At the DFT-LDA level, TiAl₂B₆ (space group R3̄m) shows a unit-cell volume (hexagonal axes) of 221.9 Å³, a number of atoms in the cell of 27 and a volume per atom of 8.220 Å³.
At the r2SCAN+rVV10 level, Ca₃YCoHf₅Ti₆O₂₈ (space group P1) shows a unit-cell volume of 495.4 Å³ and a number of atoms in the cell of 44.